With r2SCAN, we obtain for Pb2HIO6 [P1] a Pb 6s PDOS per atom integrated over occupied states of 1.9, a barycentre of the filled part of the Pb 6s band referenced to the valence band edge Ev of -5.12 eV, a Pb 6p PDOS per atom integrated over occupied states of 0.9, a barycentre of the filled part of the Pb 6p band referenced to the valence band edge Ev of -2.78 eV, a H 1s PDOS per atom integrated over occupied states of 0.3 and a barycentre of the filled part of the H 1s band referenced to the valence band edge Ev of -6.40 eV. With r²SCAN+U, we obtain for K3Ce2EuO6 [C2/m] a Eu 5d PDOS per atom integrated over occupied states of 1.0, a centre of gravity of the occupied Eu 5d states with respect to the Fermi energy of -3.93 eV, a Eu 4f PDOS per atom integrated over occupied states of 6.5, a centre of gravity of the occupied Eu 4f states with respect to the Fermi energy of -0.74 eV, an O 2p PDOS per atom integrated over occupied states of 4.9 and a centre of gravity of the occupied O 2p states with respect to the Fermi energy of -3.64 eV. Calculations on Zr2GaN [R3m] with r2SCAN yield a N 2p PDOS per atom integrated over occupied states of 4.0 and a centre of gravity of the occupied N 2p states with respect to the Fermi energy of -5.25 eV. With r2SCAN, we obtain for Ca2Ir4SnGe3 [P-4m2] a Ge 4s PDOS per atom integrated over occupied states of 1.5, a centre of gravity of the occupied Ge 4s states with respect to the Fermi energy of -9.55 eV, a Ge 4p PDOS per atom integrated over occupied states of 2.9 and a centre of gravity of the occupied Ge 4p states with respect to the Fermi energy of -4.16 eV. Calculations on CeRhH [Cmc21] with r2SCAN yield a Ce 5d PDOS per atom integrated over occupied states of 2.1, a centre of gravity of the occupied Ce 5d states with respect to the Fermi energy of -2.83 eV, a Ce 4f PDOS per atom integrated over occupied states of 1.1, a centre of gravity of the occupied Ce 4f states with respect to the Fermi energy of -0.73 eV, a Rh 4d PDOS per atom integrated over occupied states of 8.3 and a centre of gravity of the occupied Rh 4d states with respect to the Fermi energy of -2.82 eV. With r²SCAN+rVV10, we obtain for Tl6I3ClF2 [C2/m] a Cl 3p PDOS per atom integrated over occupied states of 5.4, a barycentre of the filled part of the Cl 3p band referenced to the valence band edge Ev of -2.86 eV, a F 2p PDOS per atom integrated over occupied states of 5.6 and a barycentre of the filled part of the F 2p band referenced to the valence band edge Ev of -3.35 eV. Calculations on Sr3Pd16O32 [P-1] with r2SCAN yield a Pd 4d PDOS per atom integrated over occupied states of 8.0, a centre of gravity of the occupied Pd 4d states with respect to the Fermi energy of -4.57 eV, an O 2p PDOS per atom integrated over occupied states of 4.9 and a centre of gravity of the occupied O 2p states with respect to the Fermi energy of -4.60 eV. Calculations on Tb2Mn12P7 [P-6] with r2SCAN yield a Tb 5d PDOS per atom integrated over occupied states of 2.5, a centre of gravity of the occupied Tb 5d states with respect to the Fermi energy of -3.33 eV, a Mn 3d PDOS per atom integrated over occupied states of 5.8, a centre of gravity of the occupied Mn 3d states with respect to the Fermi energy of -2.78 eV, a P 3p PDOS per atom integrated over occupied states of 4.0 and a centre of gravity of the occupied P 3p states with respect to the Fermi energy of -4.77 eV. With r2SCAN, we obtain for Y6Al2Sn [Immm] an Y 4d PDOS per atom integrated over occupied states of 2.0, a centre of gravity of the occupied Y 4d states with respect to the Fermi energy of -1.28 eV, an Al 3p PDOS per atom integrated over occupied states of 2.5, a centre of gravity of the occupied Al 3p states with respect to the Fermi energy of -1.66 eV, a Sn 5s PDOS per atom integrated over occupied states of 1.4 and a centre of gravity of the occupied Sn 5s states with respect to the Fermi energy of -7.59 eV. Calculations on Ca4Ni3C5 [C2/m] with r2SCAN yield a Ni 3d PDOS per atom integrated over occupied states of 8.8, a centre of gravity of the occupied Ni 3d states with respect to the Fermi energy of -2.16 eV, a C 2p PDOS per atom integrated over occupied states of 3.5 and a centre of gravity of the occupied C 2p states with respect to the Fermi energy of -4.85 eV. Calculations on La2FeRuSi2 [P-4m2] with r2SCAN yield a La 5d PDOS per atom integrated over occupied states of 2.3, a centre of gravity of the occupied La 5d states with respect to the Fermi energy of -2.01 eV, a La 4f PDOS per atom integrated over occupied states of 0.2, a centre of gravity of the occupied La 4f states with respect to the Fermi energy of -1.70 eV, a Fe 3d PDOS per atom integrated over occupied states of 7.0 and a centre of gravity of the occupied Fe 3d states with respect to the Fermi energy of -1.59 eV. With r2SCAN, we obtain for FeSi-type PdGa a Pd 4d PDOS per atom integrated over occupied states of 9.3, a centre of gravity of the occupied Pd 4d states with respect to the Fermi energy of -3.48 eV, a Ga 4s PDOS per atom integrated over occupied states of 1.1, a centre of gravity of the occupied Ga 4s states with respect to the Fermi energy of -6.78 eV, a Ga 4p PDOS per atom integrated over occupied states of 2.1 and a centre of gravity of the occupied Ga 4p states with respect to the Fermi energy of -3.91 eV. Calculations on KNaCuCl3 [Cmcm] with r2SCAN yield a K 3p PDOS per atom integrated over occupied states of 6.0, a barycentre of the filled part of the K 3p band referenced to the valence band edge Ev of -13.68 eV, a Cu 3d PDOS per atom integrated over occupied states of 9.9, a barycentre of the filled part of the Cu 3d band referenced to the valence band edge Ev of -0.52 eV, a Cl 3p PDOS per atom integrated over occupied states of 5.7 and a barycentre of the filled part of the Cl 3p band referenced to the valence band edge Ev of -3.72 eV. With r2SCAN, we obtain for Cu3TaS4 [Pmn21] a Cu 3d PDOS per atom integrated over occupied states of 9.7, a barycentre of the filled part of the Cu 3d band referenced to the valence band edge Ev of -2.06 eV, a Ta 5d PDOS per atom integrated over occupied states of 3.6, a S 3p PDOS per atom integrated over occupied states of 4.8 and a barycentre of the filled part of the S 3p band referenced to the valence band edge Ev of -4.25 eV. With r2SCAN, we obtain for VFeNi2 [P4/mmm] a V 3d PDOS per atom integrated over occupied states of 3.9, a centre of gravity of the occupied V 3d states with respect to the Fermi energy of -2.64 eV, a Fe 3d PDOS per atom integrated over occupied states of 6.7, a centre of gravity of the occupied Fe 3d states with respect to the Fermi energy of -3.26 eV, a Ni 3d PDOS per atom integrated over occupied states of 8.8 and a centre of gravity of the occupied Ni 3d states with respect to the Fermi energy of -2.51 eV. With r2SCAN, we obtain for BaC4O4 [I4/mcm] a Ba 5p PDOS per atom integrated over occupied states of 6.0, a barycentre of the filled part of the Ba 5p band referenced to the valence band edge Ev of -11.87 eV, a C 2p PDOS per atom integrated over occupied states of 2.2, a barycentre of the filled part of the C 2p band referenced to the valence band edge Ev of -6.29 eV, an O 2p PDOS per atom integrated over occupied states of 4.8 and a barycentre of the filled part of the O 2p band referenced to the valence band edge Ev of -4.42 eV. Calculations on Pd8CuBi2 [C2/m] with r2SCAN yield a Pd 4d PDOS per atom integrated over occupied states of 9.4, a centre of gravity of the occupied Pd 4d states with respect to the Fermi energy of -2.64 eV, a Cu 3d PDOS per atom integrated over occupied states of 9.8, a centre of gravity of the occupied Cu 3d states with respect to the Fermi energy of -2.34 eV, a Bi 6s PDOS per atom integrated over occupied states of 1.7 and a centre of gravity of the occupied Bi 6s states with respect to the Fermi energy of -11.55 eV. Calculations on Fr2RbBiBr6 [P21/c] with r²SCAN+rVV10 yield a Rb 4p PDOS per atom integrated over occupied states of 6.0, a barycentre of the filled part of the Rb 4p band referenced to the valence band edge Ev of -9.23 eV, a Bi 6s PDOS per atom integrated over occupied states of 2.0, a barycentre of the filled part of the Bi 6s band referenced to the valence band edge Ev of -9.06 eV, a Bi 6p PDOS per atom integrated over occupied states of 2.0 and a Br 4p PDOS per atom integrated over occupied states of 5.6. With r2SCAN, we obtain for Ca2ScNi7P3 [I-4m2] a Sc 3d PDOS per atom integrated over occupied states of 2.0, a centre of gravity of the occupied Sc 3d states with respect to the Fermi energy of -2.54 eV, a Ni 3d PDOS per atom integrated over occupied states of 8.9, a centre of gravity of the occupied Ni 3d states with respect to the Fermi energy of -2.00 eV, a P 3p PDOS per atom integrated over occupied states of 4.2 and a centre of gravity of the occupied P 3p states with respect to the Fermi energy of -4.25 eV. Calculations on LaScZn [P4/nmm] with r2SCAN yield a Zn 3d PDOS per atom integrated over occupied states of 9.9 and a centre of gravity of the occupied Zn 3d states with respect to the Fermi energy of -7.23 eV. With r2SCAN, we obtain for Ni2Ru3Rh6 [P-1] a Ni 3d PDOS per atom integrated over occupied states of 8.7, a centre of gravity of the occupied Ni 3d states with respect to the Fermi energy of -1.96 eV, a Ru 4d PDOS per atom integrated over occupied states of 7.1, a centre of gravity of the occupied Ru 4d states with respect to the Fermi energy of -3.23 eV, a Rh 4d PDOS per atom integrated over occupied states of 8.2 and a centre of gravity of the occupied Rh 4d states with respect to the Fermi energy of -3.21 eV. With r²SCAN+rVV10, we obtain for KTlAsSe3 [Pmmn] a K 3p PDOS per atom integrated over occupied states of 6.0, a centre of gravity of the occupied K 3p states with respect to the Fermi energy of -13.66 eV, a Tl 6s PDOS per atom integrated over occupied states of 1.9, a centre of gravity of the occupied Tl 6s states with respect to the Fermi energy of -4.63 eV, a Tl 6p PDOS per atom integrated over occupied states of 1.0 and an As 4s PDOS per atom integrated over occupied states of 1.6. With r2SCAN, we obtain for TaRh6Ga5 [Cmmm] a Ta 5d PDOS per atom integrated over occupied states of 3.7, a centre of gravity of the occupied Ta 5d states with respect to the Fermi energy of -4.10 eV, a Rh 4d PDOS per atom integrated over occupied states of 8.4, a centre of gravity of the occupied Rh 4d states with respect to the Fermi energy of -3.28 eV, a Ga 4s PDOS per atom integrated over occupied states of 1.0 and a centre of gravity of the occupied Ga 4s states with respect to the Fermi energy of -8.17 eV. Calculations on Ca5N2S2 [C2/m] with r2SCAN yield a N 2p PDOS per atom integrated over occupied states of 4.9, a barycentre of the filled part of the N 2p band referenced to the valence band edge Ev of -0.67 eV, a S 3p PDOS per atom integrated over occupied states of 5.4 and a barycentre of the filled part of the S 3p band referenced to the valence band edge Ev of -2.65 eV.